When the (151) surface of CrZn5 (Cmmm) is calculated with r²SCAN, the workfunction is 4.33 eV. When In4Au5 (C2/m) is calculated with r²SCAN, the reflectivity at 450 nm is 70 %, the reflectivity at 550 nm is 74 %, the reflectivity at 633 nm is 76 % and the reflectivity at 650 nm is 76 %. When In2PdLi (Fm-3m) is calculated with r²SCAN, the Li–In nearest-neighbor distance is 2.84 Å and the Pd–In nearest-neighbor distance is 2.84 Å. We ran r²SCAN on a Hf13S24(001) slab (P-1) (terminated by S (out of 4 S) over half a plane of Hf, 3 S (out of 4 S), 2 Hf, 4 S, 2 Hf, 4 S and 3 Hf) and found that its surface energy is 0.65 J/m^2.